Ga2Al3Sb4As (R3m) by GGA-PBE => cell volume V (hexagonal axes) 868.5 Å³, number of formula units Z 3
marcasite FeS2 (Pnnm) by WC => volume of the conventional unit cell (6 atoms) 79.13 Å³
PtPd2NiSiGe3 (Pm) by PET-OMat-S (machine-learned potential) => cell volume V (8 atoms) 125.0 Å³
ordered Ba0.5Sr0.5TiO3 (Amm2) by GGA-PBE => volume of the unit cell (20 atoms) 258.1 Å³, volume per atom 12.90 Å³
ceria (CeO2) by RPBE => unit cell volume (Z = 4) 166.9 Å³
Zn2MoWO8 (I-4) by GGA-PBE => unit cell volume 344.4 Å³, number of atoms in the cell 24
Zn5NiO6 (C2/m) by HSE => unit cell volume 231.7 Å³, number of atoms in the cell 24, volume per atom 9.655 Å³
HfB (Cmcm) by DFT-LDA => volume of the conventional unit cell (Z = 4) 99.15 Å³
K2BeGeCl6 (R3) by MS-B86bl => volume of the conventional unit cell (hexagonal axes, 30 atoms) 1110 Å³
BiInSb2Se6 (Imm2) by r²SCAN => unit-cell volume 530.2 Å³, number of atoms in the cell 20
Sr2BiTe (Cmcm) by r2SCAN+rVV10 => volume of the unit cell 587.8 Å³, number of atoms in the cell 16, volume per atom 36.74 Å³
KRhBi (P4/nmm) by r²SCAN => cell volume 197.8 Å³, number of formula units Z 2
CoPd7 (I4/mmm) by PET-OMat-S (machine-learned potential) => cell volume (Z = 2) 237.6 Å³, volume per atom 14.85 Å³
wurtzite-stannite Cu2CdGeS4 (Pmn2_1) by r2SCAN+rVV10 => cell volume (Z = 2) 312.3 Å³
In5PAs2Sb2 (I-4m2) by PET-OMat-S (machine-learned potential) => unit cell volume 632.0 Å³, number of atoms in the cell 20
SrMg5Ni2 (C2/m) by GGA-PBEsol => conventional cell volume 340.2 Å³, number of atoms in the cell 16
LiTlNpF6 (P-31c) by r²SCAN => unit cell volume 329.0 Å³, number of formula units Z 2
Fr4ZnSb2 (R-3m) by GGA-PBEsol => cell volume V (hexagonal axes) 1100 Å³, number of formula units Z 3
NdNbO4 (I4_1/amd) by r2SCANh => cell volume 378.2 Å³, number of atoms in the cell 24
LaTaO4 (P2/c) by GGA-PBEsol => volume of the conventional unit cell (12 atoms) 162.6 Å³, volume per atom 13.55 Å³
K3ClBr2 (P-3m1) by r2SCAN-L => volume of the unit cell (Z = 1) 201.8 Å³, volume per atom 33.64 Å³
α-UOF4 by r2SCAN+rVV10 => cell volume (hexagonal axes, 54 atoms) 851.6 Å³, volume per atom 15.77 Å³
SnTiO3 (P2_1/m) by PET-OMAD-S (machine-learned potential) => unit cell volume 140.8 Å³, number of atoms in the cell 10
Au4In3Sb (P2/c) by GGA-PBEsol (remark: doubtful: it relaxed to a cell whose proportions differ from the given one's by over 8%) => volume of the conventional unit cell (Z = 2) 339.9 Å³, volume per atom 21.24 Å³
TiFe (P6_3/mmc) by r²SCAN => unit cell volume 168.1 Å³, number of formula units Z 6
SrRuGe3 (I4mm) by r²SCAN => cell volume 202.9 Å³, number of formula units Z 2
Zr2GaSe4 (P2/m) by MACE-MPA-0 (machine-learned potential) => volume of the unit cell (7 atoms) 182.0 Å³
ZnVGe (P4/nmm) by GGA-PBEsol => unit cell volume 87.67 Å³, number of formula units Z 2
MnP2 (Pnnm) by GGA-PBE => conventional cell volume 80.22 Å³, number of formula units Z 2
TlF (P42/m) by r2SCAN+rVV10 => cell volume 166.4 Å³, number of formula units Z 4
K3CaPu2O6 (C2/m) by r²SCAN => cell volume 400.3 Å³, number of atoms in the cell 24, volume per atom 16.68 Å³
Cs2CoS2 (Ibam) by r2SCAN+rVV10 => volume of the unit cell (Z = 4) 614.2 Å³